Computed values

We ran r²SCAN+rVV10 on potassium indium sulfide (KInS2) (space group C2/c, no. 15) and found that its shear modulus is 8.6 GPa, its Young's modulus is 23.4 GPa, its Poisson ratio is 0.37, its density is 3.27 g/cm³, its hydrostatic bulk modulus is 28.3 GPa and its universal anisotropy index is 5.2. When Sr2Mg2As3 (space group C2/m) is calculated with HSE06 with spin–orbit coupling, the undoped Seebeck coefficient (best conducting, 600 K) is 234 μV/K, the undoped Seebeck coefficient (best conducting, 900 K) is 199 μV/K, the undoped Seebeck coefficient (second, 600 K) is -546 μV/K, the undoped Seebeck coefficient (second, 900 K) is -358 μV/K and the undoped Seebeck coefficient (third, 600 K) is 76 μV/K. When strontium gold antimonide (Sr4Au3Sb) (space group I4/mmm, no. 139) (biaxial ε∥ = -1%, (001) plane) is calculated with HSE12s+SOC, the theoretical band gap is 0.00 eV. We ran r²SCAN+U+rVV10 on lithium thallium chromium bromide (LiTl2CrBr6) (space group P21/c, no. 14) and found that its energy above hull is 21 meV/atom, its density is 5.75 g/cm³ and its formation energy with spin-orbit coupling is -1.076 eV/atom. We ran DFT-r2SCAN on KNO2 (space group Cm) and found that its hole mass (at 17° from [101]) is 1.8 m_e, its hole mass (at 14° from [10−1]) is 8.5 m_e and its hole mass (along b) is 19 m_e. When potassium sodium titanium telluride (K2Na2TiTe4) (space group C222, no. 21) (biaxial ε∥ = -2%, (100) plane) is calculated with DFT-PBEsol, the theoretical band gap is 1.04 eV. When the W-Rh-Al compound WRh5Al4 (space group P4/mmm, no. 123) is calculated with SevenNet-l3i5 (machine-learned potential), the lowest optical phonon at the zone centre (negative if imaginary) is 56.22 cm⁻¹. When LiCu3HfTiO6 (space group C2, no. 5) is calculated with r²SCAN+U, the net magnetic moment is 0.00 μB/atom. When zirconium chromium nitride (Zr2CrN) (space group R-3m, no. 166) is calculated with DFT (LDA) (remark: doubtful: it relaxed to a cell whose proportions differ from the given one's by over 8%), the formation energy is -0.73 eV/atom. We ran r²SCAN+U on cobalt manganese oxide (Co3MnO8) (space group P63mc, no. 186) and found that its vibrational free energy (50 K) is 84 meV/atom, its vibrational free energy (100 K) is 84 meV/atom, its vibrational free energy (200 K) is 79 meV/atom, its vibrational free energy (298 K) is 69 meV/atom, its vibrational free energy (600 K) is 7 meV/atom and its vibrational free energy (1000 K) is -130 meV/atom. When BaCa2Zn4 (space group Immm) is calculated with DFT-r2SCAN, the elastic constant (C44) is 15.4 GPa, the elastic constant (C55) is 19.4 GPa and the elastic constant (C66) is 13.0 GPa. We ran r²SCAN+rVV10 on the Ag(001)/Ca-terminated CaSnO3(010) interface and found that its spacing is 2.51 Å. When the (110) surface of Nb-Ni compound NbNi (space group P4/mmm, no. 123) (5.7 Å thin film) is calculated with DFT-HSE06 (remark: doubtful: it includes the strain energy of another functional's geometry), the surface energy is 2.36 J/m2. We ran DFT-r2SCAN on the Sc-Mo compound ScMo (space group Imma, no. 74) and found that its elastic constant (C11) is 208 GPa, its elastic constant (C12) is 61.3 GPa, its elastic constant (C13) is 69.3 GPa, its elastic constant (C22) is 193 GPa, its elastic constant (C23) is 67.6 GPa and its elastic constant (C33) is 172 GPa. When a neutral Ga vacancy (VGa) in palladium copper gallium oxide (PdCuGaO4) (space group Imma, no. 74) (28 atoms/cell) is calculated with vdW-DF, the net spin moment of the cell is 3 μB and the largest spin moment on one atom is 0.399 μB. We ran HSE06 with spin–orbit coupling on n-type conduction in cesium palladium carbide (Cs2PdC2) (space group P-3m1, no. 164) and found that its highest power factor over relaxation time (300 K) is 21 ×10¹⁰ W/(m K² s), its highest power factor over relaxation time (600 K) is 49 ×10¹⁰ W/(m K² s) and its highest power factor over relaxation time (900 K) is 70 ×10¹⁰ W/(m K² s). When the Fe-Rh-Pt compound FeRhPt2 (space group P4/mmm, no. 123) is calculated with r²SCAN with spin–orbit coupling, the magnetic anisotropy constant is 5.23 MJ/m³, the magnetic anisotropy energy is 1.9 meV per magnetic atom, the magnetic anisotropy field is 14 T, the magnetic hardness parameter is 2.70, the bound on the energy product is 179 kJ/m³ and the spin magnetisation is 0.95 T. When Mg on V's site in α-Mg2V2O7 (space group P21/c) (site 4e at 0.36 0.74 0.03) is calculated with r²SCAN with HSE06 band edges (remark: further charges may be stable), the transition level below conduction band (-2/-3) is 1.25 eV. We ran r²SCAN+rVV10 with HSE06 band edges on an interstitial H atom (H_i) in ordered Mg0.25Cd0.5Zn0.25Se (space group I-4, no. 82) (at the chemical potential limit most favorable to the defect) and found that its formation energy with Fermi level at valence band top (charge +1) is 0.52 eV and its formation energy with Fermi level at valence band top (charge -1) is 3.82 eV. We ran DFT-r2SCAN on Si2B3O6N (space group R32, no. 155) and found that its formation energy is -2.29 eV/atom. When C4HBr2NO2 (space group P21/c, no. 14) is calculated with r²SCAN+rVV10, the electrons per atom (filled shells, C 2p) is 2.2, the band centre from the valence band top (filled shells, C 2p) is -5.82 eV, the electrons per atom (filled shells, H 1s) is 0.5, the band centre from the valence band top (filled shells, H 1s) is -8.49 eV, the electrons per atom (filled shells, O 2p) is 4.6 and the band centre from the valence band top (filled shells, O 2p) is -3.75 eV. We ran HSE06 with spin–orbit coupling on hole transport in ordered W0.5Mo0.5Se2 (space group P-3m1, no. 164) and found that its Seebeck coefficient at 300 K (doping 1e+18 per cm³) is 520 μV/K, its Seebeck coefficient at 300 K (doping 1e+19 per cm³) is 321 μV/K, its Seebeck coefficient at 300 K (doping 1e+20 per cm³) is 126 μV/K and its Seebeck coefficient at 300 K (doping 1e+21 per cm³) is 29 μV/K. When barium bismuth aluminum oxide (BaBi2Al2O7) (space group R32, no. 155) is calculated with DFT-r2SCAN, the volume is 17.7 Å³/atom. We ran r²SCAN with HSE06 band edges on Li on Zn's site in Ca3Cu2Zn2As4 (space group P-3m1) (remark: Its formation energy is below zero at every Fermi level, so either the crystal takes up this defect in bulk, or a competing phase that would limit it isn't listed) and found that its transition level above valence band (0/-1) is 0.01 eV and its transition level below conduction band (0/-1) is 0.66 eV. We ran DFT-r2SCAN on the Ca-Mg-Pt-In compound Ca3Mg2Pt3In (space group Amm2, no. 38) and found that its elastic constant (C44) is 29.8 GPa, its elastic constant (C55) is 41.2 GPa and its elastic constant (C66) is 41.2 GPa. We ran r²SCAN+U on copper iron gold oxide (CuFe4Au3O8) (space group R-3m, no. 166) and found that its bulk modulus is 163 GPa. When a Te vacancy (VTe) in ordered BeTe0.6Se0.4 (space group I-4m2, no. 119) (Wyckoff position 4f (0, 0.5, 0.64)) is calculated with r²SCAN with HSE06 band edges, the transition level above valence band (+2/+1) is 1.14 eV, the transition level below conduction band (+2/+1) is 1.52 eV, the transition level above valence band (+1/0) is 1.28 eV, the transition level below conduction band (+1/0) is 1.38 eV, the transition level above valence band (0/-1) is 2.41 eV and the transition level below conduction band (0/-1) is 0.25 eV. When zinc beryllium oxide (ZnBeO2) (space group Pna21, no. 33) (element: O, site: O2) is calculated with the Bethe-Salpeter equation for an X-ray absorption spectrum (on r²SCAN's bands) (remark: at one of O's 2 sites), the cross-section at the first peak of the O K edge by the Bethe-Salpeter equation is 1.41 Mb. When HfRhIrGa (space group I-4m2) is calculated with DFT-r2SCAN, the elastic constant (C11) is 300 GPa, the elastic constant (C12) is 186 GPa, the elastic constant (C13) is 172 GPa, the elastic constant (C33) is 329 GPa, the elastic constant (C44) is 102 GPa and the elastic constant (C66) is 148 GPa. When SrLaPS (space group R3m, no. 160) is calculated with r²SCAN+rVV10, the mean Bader basin volume (Sr) is 19.3 Å³, the mean Bader basin volume (La) is 22.2 Å³, the mean Bader basin volume (P) is 35.9 Å³ and the mean Bader basin volume (S) is 33.7 Å³. We ran DFT-HSE06 on the F–In complex (FO–InSn) in rutile tin(IV) oxide (space group P42/mnm, no. 136) and found that its binding energy (positive if they attract) (Fermi level at the valence band's top) is 0.17 eV, its binding energy (positive if they attract) (Fermi level at mid-gap) is 0.72 eV, its binding energy (positive if they attract) (Fermi level at the conduction band's bottom) is 0.72 eV and its binding energy (positive if they attract) (between neutral defects) is 3.03 eV. We ran rev-vdW-DF2 on S (elemental sulfur) (space group P21/c, no. 14) (under uniaxial strain of -3.6% in the [001] direction, other dimensions fixed) and found that its theoretical smallest direct gap is 1.981 eV.